DFT results

According to an optimally tuned hybrid with spin-orbit coupling, Hf2ON2 [P1] has a calculated band gap of 3.15 eV.
At the r²SCAN+rVV10 level, orthorhombic GaY3Te2 [Immm] shows a formation energy of -1.34 eV per atom.
At the r²SCAN level, tetragonal Au7MgBa2 [P-4m2] shows a field gradient Vzz (Ba) of 3.53 ×10²¹ V/m², a field gradient's asymmetry (Ba) of 0.21, a quadrupole coupling size (Ba) of 20.1 MHz, a highest NQR line (Ba) of 10.1 MHz, a field gradient Vzz (Mg) of 0.42 ×10²¹ V/m² and a field gradient's asymmetry (Mg) of 0.00.
According to r²SCAN, orthorhombic FeMoB2 [Amm2] has a mean Bader basin volume (Mo) of 12.2 Å³, a mean Bader basin volume (Fe) of 9.4 Å³ and a mean Bader basin volume (B) of 7.9 Å³.
At the r²SCAN level, rhombohedral CuBa2O2Cl [R-3m] shows an energy above hull of 0.0 meV/atom, a cohesive energy of 4.85 eV/atom and a density of 4.48 g/cm³.
At the r²SCAN with HSE06 band edges level, the point defect Ho_Ga in cubic ordered Ga0.75Al0.25N [P-43m] (remark: 4f levels left out) shows a transition level above valence band (+1/0) of 0.16 eV and a transition level below conduction band (+1/0) of 3.47 eV.
At the r²SCAN+rVV10 level, monoclinic AuLaSrS3 [P21/m] shows a band centre from the valence band top (filled shells, S 3p) of -2.71 eV.
According to HSE06 + SOC, electrons in Sr6TeSe5 [C2/m] has a highest power factor over relaxation time (300 K) of 10 ×10¹⁰ W/(m K² s), a highest power factor over relaxation time (600 K) of 27 ×10¹⁰ W/(m K² s) and a highest power factor over relaxation time (900 K) of 45 ×10¹⁰ W/(m K² s).
According to PET-MAD-S 1.6 (machine-learned potential), trigonal ordered Ga2.5Al0.5NSb2 [P3m1] has a lowest optical phonon at the zone centre (negative if imaginary) of -52.48 cm⁻¹.
According to r²SCAN, cubic Fe3Ge [Pm-3n] has a plasma frequency of 4.43 eV, a rms Fermi velocity of 5.37 ×10⁵ m/s, a resistivity times mean free path of 17.5 ×10⁻¹⁶ Ω m² and a spin polarisation of current of 87 %.
According to Stillinger-Weber (force field), orthorhombic ordered HgS0.25Te0.75 [Pmm2] has a bulk modulus of 47 GPa.
According to r²SCAN, tetragonal PrSF [P4/nmm] has an electronic permittivity of 5.31, an ionic permittivity of 9.56, a refractive index of 2.30, a birefringence of 0.263, a reflectance below the gap of 0.156 and an electronic polarisability of 7.80 Å³ per formula unit. As measured, PrSF (P4/nmm) has a refractive index of 2.1 (at 589 nm, middle principal value).
At the r²SCAN+rVV10 level, Ca4SbNTe [Cmcm] shows a gap slope with pressure of -46.4 meV/GPa, a calculated gap slope with log volume of 2.42 eV, a calculated least direct gap slope with log volume of 1.91 eV and a hydrostatic bulk modulus of 52.1 GPa.
At the HSE level, hexagonal GaKSi [P-6m2] shows a calculated band gap of 0.53 eV.
At the optB86b-vdW level, trigonal VLiCs2I6 [P-3m1] shows a magnetic moment of 0.20 μB per atom.
At the r²SCAN level, monoclinic Ag2Sr2Ba7 [Cm] shows a mean Bader charge (Ba) of 0.58 e, a mean Bader charge (Sr) of -0.30 e and a mean Bader charge (Ag) of -1.70 e.
According to r²SCAN+rVV10, tetragonal ZnGeP2(110) deposited on cubic KBr(110) has a work of separation of 0.282 J/m², a shortest distance across of 2.48 Å and an interface dipole of 1.50 eV.
According to HSE, orthorhombic UMnRbS3 [Cmcm] has a calculated band gap of 0.00 eV.
At the r²SCAN+rVV10 level, monoclinic BaP3 [C2/m] shows a volume of 24.6 Å³ per atom.
At the r²SCAN level, orthorhombic PtIr5Hf2 [Pbam] shows an electrons per atom (filled shells, Hf 5d) of 3.0, a band centre from the Fermi level (filled shells, Hf 5d) of -3.39 eV, an electrons per atom (filled shells, Ir 5d) of 7.9, a band centre from the Fermi level (filled shells, Ir 5d) of -3.03 eV, an electrons per atom (filled shells, Pt 5d) of 8.8 and a band centre from the Fermi level (filled shells, Pt 5d) of -3.98 eV.
According to r²SCAN+rVV10, a-Al0.8Si0.14Zr0.06Ox (remark: a learned potential made the glass) has a mean Born charge (Al) of 2.80 e, a mean Born charge (O) of -1.85 e, a mean Born charge (Si) of 3.20 e and a mean Born charge (Zr) of 4.39 e.
According to r²SCAN, MoRh2Pt6 [P42/mnm] has a permittivity at 633 nm (ε1) of -28 and a permittivity at 633 nm (ε2) of 42.
According to r²SCAN, a (131)-oriented surface of orthorhombic Pd5Co [Cmmm] (top layer Pd5Co, then Pd5Co) has a work function of 5.00 eV.
According to r²SCAN, monoclinic In2Ag3Ca2 [C2/m] has a states at the Fermi level per eV per atom of its element (Ca 3d) of 0.49, a states at the Fermi level per eV per atom of its element (Ag 4d) of 0.056, a states at the Fermi level per eV per atom of its element (In 5s) of 0.037 and a states at the Fermi level per eV per atom of its element (In 5p) of 0.91.